Calculated properties

Task: estimate the r2SCAN result for the (1 2 1) face of Co-Be compound CoBe4 in I4/m (no spin).
Answer: specific surface energy 2.49 J/m^2

Q: What does HSE06 give for C2H6Cd in P21/c?
A: The calculated band gap Eg is 4.77 eV.

Q: What does r2SCAN shifted to the HSE06 gap give for silver gallium aluminum oxide (Ag2GaAlO4) in I-4?
A: The calculated absorption onset relative to the band gap is 0.31 eV, the threshold energy for direct absorption of 10 per micrometer is 4.76 eV, the direct-transition absorption coefficient α(589 nm) is 0.00 per μm and the theoretical maximum power conversion efficiency of a 0.5 μm thick solar cell from direct absorption is 13.1 %.

Task: estimate the r2SCAN+rVV10 result for As2Se in P-3m1.
Answer: ε1 at 633 nm 23 and imaginary part of the relative permittivity at 633 nm 32